Computed values

formula & symmetry & case & theory & adsorption energy of H on an anion [eV] \\
\hline
Sr2Ti6O13 & C2/m & (20-1) surface & r2SCAN+U & 0.17 \\